{"compound": "triclinic CaO6Pd2Se", "space_group": "P-1, No. 2", "method": "DFT (r2SCAN)", "unit cell volume [Å³]": 278.2, "number of formula units Z": 2}
{"compound": "tetragonal Ag2NaPS4", "space_group": "I-42m, No. 121", "method": "PET-OMat-S (machine-learned potential)", "unit cell volume (Z = 2) [Å³]": 366.5, "volume per atom [Å³]": 22.90}
{"compound": "monoclinic Bi2LaPSbY3", "space_group": "Pm, No. 6", "method": "DFT (r2SCAN)", "cell volume [Å³]": 241.1, "number of atoms in the cell": 8, "volume per atom [Å³]": 30.13}
{"compound": "monoclinic AlIn2PdPtRhZr3", "space_group": "Pm, No. 6", "method": "DFT (r2SCAN)", "conventional cell volume [Å³]": 168.2, "number of formula units Z": 1}
{"compound": "stannite Ag2CdGeSe4", "space_group": "I-42m, No. 121", "method": "PET-MAD-S 1.6+D3(BJ) (machine-learned potential)", "cell volume V (16 atoms) [Å³]": 414.5}
{"compound": "triclinic Al4B14Ba6O33", "space_group": "P-1, No. 2", "method": "PBE0", "volume of the unit cell (Z = 2) [Å³]": 1439}
{"compound": "AgHg2InSe4", "space_group": "P1", "method": "PET-MAD-S 1.6 (machine-learned potential)", "cell volume [Å³]": 461.6, "number of formula units Z": 2}
{"compound": "tetragonal Cl2FrK2ORb", "space_group": "I4mm, No. 107", "method": "r2SCAN+D3(BJ)-ATM", "cell volume (Z = 2) [Å³]": 449.0}
{"compound": "orthorhombic ordered CaGa0.25Al0.75", "space_group": "Pmm2, No. 25", "method": "DFT (r2SCAN)", "volume of the unit cell [Å³]": 216.6, "number of atoms in the cell": 8}
{"compound": "orthorhombic Ge3NiSm", "space_group": "Cmmm, No. 65", "method": "DFT (r2SCAN)", "volume of the conventional unit cell [Å³]": 365.8, "number of atoms in the cell": 20, "volume per atom [Å³]": 18.29}
{"compound": "monoclinic S6SrTa2", "space_group": "C2/m, No. 12", "method": "r2SCAN+rVV10", "cell volume (18 atoms) [Å³]": 455.0}
{"compound": "trigonal Sb2SrZn2", "space_group": "P-3m1, No. 164", "method": "PET-OMat-S (machine-learned potential)", "cell volume [Å³]": 139.8, "number of atoms in the cell": 5}
{"compound": "hexagonal Ga2KMo6N9", "space_group": "P-6c2, No. 188", "method": "DFT (r2SCAN)", "unit cell volume [Å³]": 433.4, "number of formula units Z": 2}
{"compound": "rhombohedral BiF6V", "space_group": "R-3, No. 148", "method": "DFT-PBEsol", "volume of the conventional unit cell (hexagonal axes, 24 atoms) [Å³]": 370.9}
{"compound": "hcp Pb", "method": "PET-OMat-S (machine-learned potential)", "conventional cell volume [Å³]": 64.89, "number of atoms in the cell": 2, "volume per atom [Å³]": 32.44}
{"compound": "tetragonal In2N4ScY", "space_group": "I4/mmm, No. 139", "method": "hybrid DFT (HSE06)", "volume of the conventional unit cell [Å³]": 204.3, "number of formula units Z": 2}